According to HSE06, Ag6SeF12 [R-3] has a calculated VBM–CBM gap of 0.0 eV.